With Boltzmann equation in r2SCAN, we obtain for thoreaulite (SnTa2O6) (temperature: 300) an average κL (r2SCAN, 300 K) of 3.2 W/(m K), a 300 K lattice thermal conductivity (LTC) in the lowest-κ direction from r2SCAN Boltzmann transport calculations of 2.57 W/(m K), a max/min LTC anisotropy at 300 K (DFT-r2SCAN + BTE) of 1.65, an average frequency-normalised phonon broadening at 300 K at the r2SCAN level of 3.1 % and a proportion of κL due to wave-like phonon tunnelling at 300 K (Boltzmann equation, r2SCAN) of 14.80 %.
With Boltzmann equation in r2SCAN, we obtain for InGaTeO6 (P312) (temperature: 300) an average κL (r2SCAN, 300 K) of 15.0 W/(m K), a 300 K lattice thermal conductivity (LTC) in the lowest-κ direction from r2SCAN Boltzmann transport calculations of 13.81 W/(m K), a max/min LTC anisotropy at 300 K (DFT-r2SCAN + BTE) of 1.13, a mean relative spectral width of the phonon modes at 300 K from Boltzmann transport theory at the r²SCAN level of 1.13 % and a proportion of κL due to wave-like phonon tunnelling at 300 K (Boltzmann equation, r2SCAN) of 1.39 %.
With Boltzmann equation in r2SCAN, we obtain for LuCl (P-6m2) (temperature: 300) (remark: without scattering by electrons; metallic, and in good metals electrons carry most of the heat; the lattice part leaves out scattering by electrons, so may be too high) an average κL (r2SCAN, 300 K) of 3.3 W/(m K), a 300 K lattice thermal conductivity (LTC) in the lowest-κ direction from r2SCAN Boltzmann transport calculations of 1.75 W/(m K) and a max/min LTC anisotropy at 300 K (DFT-r2SCAN + BTE) of 2.30.
With Boltzmann equation in r2SCAN, we obtain for CoS (P63mc) (temperature: 300) (remark: without scattering by spins) an average κL (r2SCAN, 300 K) of 42.5 W/(m K), a 300 K lattice thermal conductivity (LTC) in the lowest-κ direction from r2SCAN Boltzmann transport calculations of 40.33 W/(m K) and a max/min LTC anisotropy at 300 K (DFT-r2SCAN + BTE) of 1.08.